Computed values

r2SCAN+rVV10 with HSE06 band edges predicts that H at an interstitial site in orthorhombic stannous telluride (Pnma) (in the growth that favours it most) (remark: further charges may be stable) has an E_f(q = +1, EF = E_VBM) of 1.41 eV and an E_f(q = -1, EF = E_VBM) of 2.16 eV.
PET-OMat-S (machine-learned potential) predicts that SrZnBiH (P3m1) has a bulk modulus B of 39 GPa.
DFT (r2SCAN) gives trigonal Na2PdTeO6 (P-31c) an electric field gradient (EFG) Vzz at sodium nuclei of -0.23 ×10²¹ V/m², an EFG asymmetry parameter η at the Na site of 0.00, a modulus of the sodium nuclear quadrupole coupling e²Qq/h of 0.569 MHz, a highest pure quadrupole resonance frequency of sodium of 0.284 MHz, an electric field gradient (EFG) Vzz at tellurium nuclei of 4.85 ×10²¹ V/m² and an EFG asymmetry parameter η at the Te site of 0.00.
Boltzmann equation in r2SCAN, with O's mass set to 4 gives double perovskite La2MgGeO6 (temperature: 300, mass of: O, mass: 4.0) an orientation-averaged phonon thermal conductivity at 300 K from the Boltzmann transport equation using r²SCAN and a modified mass for one element of 6.59 W/m-K, a lattice thermal conductivity along the most conductive direction at 300 K (BTE, r2SCAN, atomic mass of one element changed) of 7.83 W/m-K, a κ_lat along the lowest-conductivity axis (T = 300 K, BTE, r²SCAN, mass of one atomic species changed) of 5.96 W/m-K, a lattice thermal conductivity anisotropy κ_max/κ_min at 300 K with one element's mass changed (BTE, r2SCAN) of 1.31, an orientationally averaged lattice thermal conductivity κl at 300 K with monoisotopic elements and mass substitution on one species (Peierls–Boltzmann equation, r2SCAN) of 6.66 W/m-K and an average phonon linewidth-to-frequency ratio at 300 K from the r2SCAN Boltzmann transport equation with the mass of one element modified of 2.24 %.
DFT (r2SCAN) gives monoclinic CsAgHfTeS2 (P21/m) a ρ of 5.99 g/cc, an energy above the convex hull of competing phases of 35 meV/atom, an energy of cohesion of 4.30 eV atom⁻¹ and a DOS at the Fermi level of 0.08 per eV per atom.
r2SCAN+rVV10 with HSE06 band edges gives Li incorporated on the Hg sublattice in tetragonal HgZnSe2 (I-42d) a (-/0) defect level above the top of the valence band of 0.02 eV and a (-/0) defect level below the bottom of the conduction band of 0.98 eV.
DFT (r2SCAN) gives triclinic In7Pa3O18 (P-1) a ΔHf of -2.52 eV atom⁻¹.
r2SCAN + SOC gives PtSe2 (R-3m) (remark: The undoped crystal's own electrons and holes change the coefficient by 10 μV/K or more up to 10¹⁹ per cm³ at 300 K, up to 10²⁰ at 600 K and up to 10²⁰ at 900 K, and the second set's often at heavier doping and lower temperature too. Those values, of which some even have their sign reversed, hang on the gap, and on giving electrons and holes the same relaxation time. r2SCAN usually makes a gap too narrow. HSE06 gives these bands a gap of 0.46 eV) a Seebeck coefficient S of the undoped material at 300 K of -226 uV/K, a Seebeck coefficient S of the undoped material at 600 K of -154 uV/K and a Seebeck coefficient S of the undoped material at 900 K of -130 uV/K.